Computed values

Compound; Space group; System; Method; Remark; Result
Y3Sb2Se; Immm; -; SG4; -; heat of formation -1.4 eV atom⁻¹
La8PdSn2; C2/m; -; r²SCAN; -; "first-neighbor distance r(La–Pd) 3.07 Å; first-neighbor distance r(La–Sn) 3.31 Å"
CuPdSbS3; P2_12_12_1; -; r²SCAN shifted to the HSE06 gap; -; "calculated absorption onset relative to the band gap 0.20 eV; photon energy hν at the 10 per micron onset of direct absorption 1.66 eV; absorption coefficient at 589 nm from direct transitions 31 per μm; theoretical maximum power conversion efficiency of a 0.5 μm thick solar cell from direct absorption 28.3 %"
SrFeRhGe2; I-4m2; -; r²SCAN; -; "elastic stiffness constant C11 152 GPa; elastic stiffness constant C12 42.7 GPa; elastic stiffness constant C13 54.1 GPa; elastic stiffness constant C33 102 GPa; elastic stiffness constant C44 61.3 GPa; elastic stiffness constant C66 47.7 GPa"
LiCrS2; P-3m1; at 600 K; r²SCAN; -; "lattice thermal conductivity (κl) along [100] 6.0 W/mK; b-direction phonon thermal conductivity kph 6.0 W/mK; κ_lat (c axis) 1.3 W/mK"
Gd3Sn7; Cmmm; -; r²SCAN; -; "interband ε2 at 3 eV 15; interband ε2 at 5 eV 6.9"
BaGdNiFeO5; P4mm; -; r²SCAN+U shifted to the HSE06 gap; -; "refractive index in the long-wavelength limit 2.15; optical dielectric constant 4.64; index of refraction at 589 nm 2.24; long-wavelength refractive-index anisotropy 0.007; refractive-index anisotropy at 589 nm 0.008; photon energy hν at the 1 per micron onset of direct absorption 2.79 eV"
Ba4Ga2O7; P2_1/c; nitrogen substitutional on oxygen (NO), site 2a at 0 0 0; r²SCAN with HSE06 band edges; -; "E_ZPL (electron capture, initial charge 0) 2.88 eV; reorganisation energy λ for electron capture by a centre of charge 0 1.07 eV; avg. phonon energy (e⁻ capture at q = 0) 46 meV; lower-bound estimate of the Huang–Rhys parameter S for electron trapping in charge state 0 23.3; free-to-bound emission peak (radiative electron capture, initial q = 0) 1.81 eV"
CsScTe2; C2/c; -; r²SCAN; -; average distance d_avg from Sc to the 4 nearest atoms 2.785 Å
P-4m2 InGaP2(112) [zincblende (110)] on I-42d CdSiAs2(110), fit 3; -; -; r²SCAN+rVV10 with HSE06 band edges; not checked against measurements; "valence band offset of InGaP2 with respect to CdSiAs2 -0.20 eV; conduction band offset of InGaP2 with respect to CdSiAs2 0.13 eV"
CaCuGaAl2; I4mm; -; PBEsol; -; "frequency of the lowest Γ-point optical mode (negative values denote imaginary frequencies) 125.4 cm⁻¹; ab-plane electron-phonon resistivity at 300 K 9.105 μΩ-cm; c-axis ρe-ph at 300 K 9.074 μΩ-cm; electron-phonon coupling constant λ 0.286; electronic mean free path ℓ at 300 K 14.19 nm"
C28H38Br2Cu2N2P2PtS2; P-1; -; r²SCAN+rVV10; -; ΔE(VB1–VB2) 0.05 eV